DFT results

With r2SCAN+U, we obtain for Ti19O30 (P1, no. 1) a d_NN(Ti–O) of 1.81 Å. With r²SCAN, we obtain for lithium strontium orthophosphate (P6_1, no. 169) (at 300 K) a 100 × F_cubic/F_harmonic at classical thermal displacements of 15, a 4ph percentage of the scattering rate of heat-carrying modes of 12 and a wave-like tunneling share of κ_L in percent of 25. Calculations on Ba2MgAg4Sn3 (P-4m2, no. 115) with r²SCAN yield a shear modulus μ of 21.2 GPa, a Young modulus of 55.9 GPa, a negative ratio of transverse to axial strain of 0.32, a ρ_calc of 6.79 g/cm³, a modulus of hydrostatic compression of 51.5 GPa and an A^U of 0.54. With r2SCAN + SOC, we obtain for Rb2SnCl4F2 (C2/m, no. 12) an energy separation of the spin-split valence bands of 0.00 meV, a valence-band spin-splitting strength α_v of 0.00 eV Å, a spin-splitting energy ΔE (CB) of 0.00 meV and a CB spin-splitting coefficient α of 0.00 eV Å.